- Mg$_{4}$VO$_{5}$ (magnesium vanadium oxide) in No. 87: r²SCAN+U formation energy -2.85 eV/atom
- intermetallic MoMn$_{8}$Ru$_{3}$ in No. 156: DFT (r2SCAN) bulk modulus B$_{0}$ 134 GPa
- Pb (001)/TiO$_{2}$ (001) (brookite structure): r²SCAN+rVV10 metal–substrate distance 2.39 Å
- Zr$_{2}$CoSi$_{2}$ (zirconium cobalt silicide) in No. 12: DFT (r2SCAN) elastic constant C$_{44}$ 119 GPa, elastic constant C$_{55}$ 105 GPa, elastic constant C$_{66}$ 120 GPa, elastic constant C$_{15}$ -7.8 GPa, elastic constant C$_{25}$ 5.1 GPa, elastic constant C$_{35}$ 7.5 GPa
- LiTi2Fe2Rh4Sn3 in I4/mmm: DFT (r2SCAN) bulk modulus B$_{0}$ 147 GPa
- Sb$_{3}$Ga$_{3}$N$_{5}$As in No. 156, on the lattice of In3Ga3N5As: hybrid DFT (HSE06) computed energy band gap 0.00 eV
- Ca$_{2}$Rh$_{3}$GaGe$_{4}$ (calcium rhodium gallium germanide) in No. 115: DFT (r2SCAN) formation energy -0.64 eV/atom
- Pt$_{6}$TeSe$_{5}$ in No. 155: mBEEF formation energy -0.03 eV/atom
- Ca$_{3}$Rh(CN)$_{3}$ in No. 176, p-type transport: r²SCAN+SOC (remark: The undoped crystal's own electrons and holes change the coefficient by 10 μV/K or more up to 10¹⁸ per cm³ at 600 K and up to 10¹⁹ at 900 K, and the second set's often at heavier doping and lower temperature too. Those values, of which some even have their sign reversed, hang on the gap, and on giving electrons and holes the same relaxation time. r2SCAN usually makes a gap too narrow. HSE06 gives these bands a gap of 1.29 eV) maximum PF/τ at 300 K 27 ×10¹⁰ W/(m K² s), maximum PF/τ at 600 K 28 ×10¹⁰ W/(m K² s), maximum PF/τ at 900 K 24 ×10¹⁰ W/(m K² s)
- intermetallic CoIr in No. 141: r²SCAN+SOC magnetic anisotropy energy density -25.4 MJ/m³, anisotropy energy E$_{ani}$ -4.0 meV per magnetic atom, spin-only saturation magnetization μ₀M_s 0.85 T
- Ba$_{2}$MnB$_{6}$O$_{12}$ in No. 148: r²SCAN+U average spin moment m$_{s}$ per Mn site including the moments it induces 5 μ_B
- Mn$_{13}$FeSi$_{2}$O$_{22}$ in No. 164: r²SCAN+U magnetisation μ$_{0M}$ 1.45 T, P(E$_{F}$) 100 %
- NaTlHfF$_{6}$ (sodium thallium hafnium fluoride) in No. 163: DFT (r2SCAN) average QTAIM charge of Na 0.91 e, average QTAIM charge of Tl 0.93 e, average QTAIM charge of Hf 2.89 e, average QTAIM charge of F -0.79 e
- intermetallic Zn$_{4}$Al$_{3}$ in No. 2: DFT (r2SCAN) spectral width of the indefinite-permittivity range 0.00 eV, mean imaginary part of the interband dielectric function from 800 to 2500 nm 22
- Ba$_{2}$TeSe$_{2}$ in No. 139, free carriers (electrons): HSE06+SOC S (300 K, doping 1e+18 cm⁻³) -491 μV/K, S (300 K, doping 1e+19 cm⁻³) -296 μV/K, S (300 K, doping 1e+20 cm⁻³) -124 μV/K, S (300 K, doping 1e+21 cm⁻³) -35 μV/K
- Cs$_{3}$BiPa$_{2}$O$_{9}$ (cesium bismuth protactinium oxide) in No. 164: DFT (r2SCAN) electron mass m* in the basal (ab) plane 4.4 m₀, electron effective mass along [001] 11 m₀
- intermetallic ThRh in No. 63: DFT (r2SCAN) bulk modulus B$_{0}$ 119 GPa
- ZnC$_{4}$O$_{4}$·2H$_{2}$O in No. 15: DFT (r2SCAN) effective LO phonon energy ħω_LO 55 meV
- intermetallic Sr$_{2}$Rh$_{3}$CuBi$_{4}$ in No. 115: r²SCAN+rVV10 DOS at the Fermi level 0.61 per eV per atom
- intermetallic MoRh$_{5}$ in No. 189: DFT (r2SCAN) mass density 12.14 g/cc, signed distance to the hull of all other phases (positive above) 16 meV/atom, crystal binding energy relative to isolated atoms 5.64 eV/atom, Fermi-level density of states 1.06 per eV per atom
- Ag$_{4}$Pb$_{2}$Se$_{3}$S$_{3}$ in No. 8, 1 + 1 superlattice: DFT (PBEsol) mass density 6.239 g/cc, ⟨d$_{NN}$⟩ 2.520 Å, unit-cell parameter a 7.201 Å, unit-cell parameter b 12.62 Å, unit cell dimension c 6.905 Å, lattice parameter β (conventional cell) 90.29 °
- Ia-3 AgSbF6(100) on Pm-3m BaSnO3(100): r²SCAN+rVV10 ideal work of separation 0.970 J/m2, minimum interfacial distance 2.30 Å, interfacial dipole 0.622 eV
- AgMnSe$_{2}$ (silver manganese selenide) in No. 164: DFT (r2SCAN) R at λ = 450 nm 31 %, R at λ = 550 nm 24 %, R at λ = 633 nm 21 %, R at λ = 650 nm 21 %
- Zr$_{5}$O$_{2}$N$_{5}$ in No. 12: DFT (r2SCAN) volume 12.0 Å³ per atom
- KZn4As2P in P4/mmm, No. 123: hybrid DFT (HSE06) assured electron DOS mass m$_{de}$ calculated with the HSE06 hybrid functional 0.65 m₀, minimum direct CB1–CB2 splitting near the CBM (HSE06, up to 5 eV) 1.01 eV, average effective mass of the heavier carrier (HSE06) 0.72 m₀
- intermetallic TaNb$_{2}$Au in No. 65: DFT (r2SCAN) electric field gradient V$_{zz}$ at Ta 1.94 ×10²¹ V/m², magnitude of the Ta quadrupole coupling constant 149 MHz, highest-frequency Ta NQR line 31.8 MHz, electric field gradient V$_{zz}$ at Nb 5.17 ×10²¹ V/m², asymmetry parameter η of the Nb EFG tensor 0.14
- CoCrS$_{2}$Br$_{2}$, 2D sheet, +2% uniaxial strain along a shortest lattice vector, other dimensions held: DFT (PBEsol) CBM depth below vacuum 5.51 eV
- Mg2CuNiGe2 in Ibam, (010) surface, 18.5 Å film: OFR2 (remark: doubtful: it includes the strain energy of another functional's geometry) surface energy γ 0.93 J/m2
- ZnAs$_{2}$ (zinc arsenide) in No. 98: PET-MAD-S 1.6+D3(BJ) (machine-learned potential) elastic constant C$_{44}$ 40.71 GPa, Hill-averaged Poisson ratio 0.245
- AgBSe2 in Cm: r²SCAN+rVV10 shifted to the HSE06 gap refractive index n for 589 nm light polarised at 7° to the c axis 2.73, real part of the refractive index for E ∥ b at 589 nm 2.76, RI at 589 nm (almost normal to the bc plane) 3.02
- tetradymite-type Bi$_{2}$Te$_{2}$Se in No. 166: r²SCAN+rVV10 K/μ 1.62, speed of longitudinal sound waves 2.68 km s⁻¹, shear wave velocity 1.56 km s⁻¹, average sound velocity 1.73 km s⁻¹, Debye characteristic temperature 161 K, amorphous limit of the lattice thermal conductivity 0.31 W m⁻¹ K⁻¹
- intermetallic TaRhNi in No. 194: DFT (r2SCAN) (remark: without LO-TO splitting) maximum zone-center phonon frequency (no LO-TO splitting) 273 cm-1